Simulation summary

Task: estimate the DFT-HSE06 result for NiO (Fm-3m, cubic).
Answer: unit cell volume 72.80 Å³ and number of atoms in the cell 8

Task: estimate the DFT (LDA) result for cubic GeTe (Fm-3m, cubic).
Answer: volume of the conventional unit cell (8 atoms) 199.9 Å³

Q: What does r²SCAN+rVV10 give for CrSnTe4 (Imma, orthorhombic)?
A: The volume of the conventional unit cell is 723.4 Å³ and the number of formula units Z is 4.

Task: estimate the r²SCANh+SOC result for Ag2HgSiTeSe3 (Pmn21, orthorhombic).
Answer: cell volume 430.0 Å³, number of atoms in the cell 16 and volume per atom 26.88 Å³

Task: estimate the MS-PBEl result for BaSrAu3Al4As (Pmm2).
Answer: conventional cell volume (Z = 1) 220.6 Å³ and volume per atom 22.06 Å³

Task: estimate the DFT-r2SCAN result for CrB3 (R-3m).
Answer: volume of the conventional unit cell (hexagonal axes, 24 atoms) 176.9 Å³

Task: estimate the DFT-PBEsol result for TiPSe (Immm).
Answer: unit cell volume (Z = 4) 192.5 Å³

Task: estimate the PET-OMat-S (machine-learned potential) result for Sc2AlGaO6 (R3).
Answer: volume of the unit cell (hexagonal axes) 319.5 Å³ and number of formula units Z 3